Simulation summary

At the r2SCAN level, Mg2ScGe (P4/mmm, No. 123) shows a unit cell volume (4 atoms) of 77.45 Å³ and a volume per atom of 19.36 Å³.
According to r2SCAN+rVV10, Rb2Y2SnSe5 (P21/m, No. 11) has a conventional cell volume of 636.4 Å³ and a number of formula units Z of 2.
At the PET-OMAD-S (machine-learned potential) level, CdZn3SeTe3 (Amm2, No. 38) shows a cell volume (16 atoms) of 448.2 Å³.
According to EAM (force field), AgCu9 (P4/mmm, No. 123) has a unit-cell volume of 124.1 Å³, a number of atoms in the cell of 10 and a volume per atom of 12.41 Å³.
At the PBE level, Hf4CN (P2/c) shows a conventional cell volume of 193.6 Å³ and a number of atoms in the cell of 12.
According to PBEsol, KTaO3 (R3m, No. 160) has a cell volume (hexagonal axes) of 189.6 Å³ and a number of formula units Z of 3.
According to LDA, CsCl-type PdCu has a volume of the conventional unit cell (2 atoms) of 25.27 Å³ and a volume per atom of 12.64 Å³.
According to r2SCAN, KNbN2 (P3121) has a unit cell volume of 218.0 Å³ and a number of formula units Z of 3.
At the SevenNet-l3i5 (machine-learned potential) level, CdZn2Te3 (P3m1) shows a unit cell volume (6 atoms) of 190.6 Å³.
According to PBEsol, AgNbMoAl (P4mm) has a cell volume V (Z = 1) of 66.27 Å³ and a volume per atom of 16.57 Å³.
According to PET-OMAD-S+D3(BJ) (machine-learned potential), GaAlSb2 (P-4m2, No. 115) has a volume of the unit cell of 111.5 Å³ and a number of formula units Z of 1.
According to TM, AlSb (P42/mnm) has a conventional cell volume of 243.8 Å³ and a number of atoms in the cell of 8.
According to r2SCAN, Cr2MnGeC6Te2 (P3m1, No. 156) has a unit cell volume of 203.3 Å³ and a number of atoms in the cell of 12.
According to PBEsol, NaTlAu2I4 (I222) has a unit cell volume (Z = 2) of 559.6 Å³ and a volume per atom of 34.97 Å³.
At the PET-OMat-S (machine-learned potential) level, NaInO2 (R-3m, No. 166) shows a volume of the unit cell (hexagonal axes) of 154.9 Å³ and a number of formula units Z of 3.
According to EAM (force field), CoPtNi2 (R-3m, No. 166) has a unit cell volume (hexagonal axes) of 142.6 Å³ and a number of atoms in the cell of 12.
At the PBEsol level, LaZnGa (Ima2) shows a unit cell volume (Z = 4) of 259.7 Å³.
According to LDA, PdMoTe4 (P-3m1, No. 164) has a unit cell volume of 146.9 Å³ and a number of atoms in the cell of 6.
At the r2SCAN level, CeIn2 (Imma, No. 74) shows a unit cell volume of 333.2 Å³ and a number of formula units Z of 4.
At the r2SCAN level, MnCuAs (Pnma) shows a unit cell volume (12 atoms) of 181.9 Å³.
According to PBE, LiScS2 (R-3m, No. 166) has a volume of the conventional unit cell (hexagonal axes, 12 atoms) of 216.7 Å³.
At the PBE level, Na2W2O7 (C2/m, No. 12) shows a volume of the unit cell of 374.4 Å³ and a number of atoms in the cell of 22.
At the PET-OMAD-S (machine-learned potential) level, TaMo3 (Fm-3m) shows a volume of the conventional unit cell of 252.8 Å³ and a number of atoms in the cell of 16.
According to PBE, AgCdInSb2 (Cmc21, No. 36) has a unit cell volume (Z = 4) of 526.6 Å³ and a volume per atom of 26.33 Å³.